Calculated properties

Task: estimate the vdW-DF-cx result for BrI3MgV (space group C2/m) (remark: another spin order may be lower).
Answer: magnetic moment per formula unit 3.0 μB

Q: What does DFT-r2SCAN give for CoNiPt (space group Ama2)?
A: The magnetic moment per formula unit is 3.19 μB.

Q: What does DFT-r2SCAN give for Be3Co2Si (space group C2)?
A: The magnetic moment per formula unit is 0.00 μB.

Q: What does DFT-r2SCAN give for Fe5Mn (space group P6/mmm)?
A: The magnetic moment per formula unit is 17.58 μB.

Task: estimate the r²SCAN+U result for Ba4HfMg2MnMo2O18Sr2 (space group Immm).
Answer: magnetic moment per formula unit 0.00 μB

Q: What does r²SCAN+rVV10 give for BeSnBi2 (space group I4/mmm)?
A: The magnetic moment per formula unit is 0.00 μB.

Q: What does DFT-r2SCAN give for Ga5V4O16(PO4)·H2O (space group P1)?
A: The magnetic moment per formula unit is 0.00 μB.

Q: What does r²SCAN+rVV10 give for Br6Li2NaPu (space group R3)?
A: The magnetic moment per formula unit is 5.0 μB.

Q: What does PBEsol+D3(BJ) give for CuGeIn2O6 (space group P-6m2) (remark: another spin order may be lower)?
A: The magnetic moment per formula unit is 1.05 μB.

Q: What does DFT-r2SCAN give for Co5Al4Si (space group P4/mmm) (remark: the magnetic order is undecided)?
A: The magnetic moment per formula unit is 1.70 μB.

Q: What does DFT-r2SCAN give for Ce2LaPd4Si4 (space group Immm)?
A: The magnetic moment per formula unit is 0.00 μB.

Q: What does r²SCAN+U give for Mg3Mn2O6V (space group C2)?
A: The magnetic moment per formula unit is 7.00 μB.